Simulation summary

compound & space group & functional & result \\
\hline
TlRhTeBr2 & C2/m & r2SCAN+rVV10 & volume of the conventional unit cell (Z = 4) 547.0 Å³ \\
Li3Si & No. 166 & DFT-PBE & volume of the conventional unit cell (hexagonal axes, Z = 12) 696.0 Å³ \\
NbRu3Si4 & R3 & DFT-PBEsol & volume of the conventional unit cell (hexagonal axes, Z = 3) 324.2 Å³ \\
BaLa2Pt & No. 160 & DFT-r2SCAN & volume of the conventional unit cell (hexagonal axes, Z = 3) 497.9 Å³ \\
NbNiO4 & No. 12 & r2SCAN+U & volume of the conventional unit cell (Z = 4) 292.1 Å³ \\
Ir2SrZn3 & No. 191 & DFT-r2SCAN & volume of the conventional unit cell 320.6 Å³; number of formula units Z 3 \\
GaInS3 & No. 155 & r2SCAN+D3(BJ)-ATM & volume of the conventional unit cell (hexagonal axes) 600.0 Å³; number of formula units Z 6 \\
Zr36Ni11N12I & Pmm2 & DFT-r2SCAN & volume of the conventional unit cell 981.6 Å³; number of atoms in the cell 60 \\
AgI & Cmcm & r2SCAN+rVV10 & volume of the conventional unit cell 219.7 Å³; number of atoms in the cell 8 \\
Cl6Cs2HgMn & No. 123 & DFT-r2SCAN & volume of the conventional unit cell (Z = 1) 282.9 Å³ \\
Al12CuRu & No. 38 & DFT (LDA) & volume of the conventional unit cell (Z = 2) 428.8 Å³; volume per atom 15.31 Å³ \\
CaPdZn6 & No. 123 & DFT-HSE06 & volume of the conventional unit cell 150.7 Å³; number of atoms in the cell 8 \\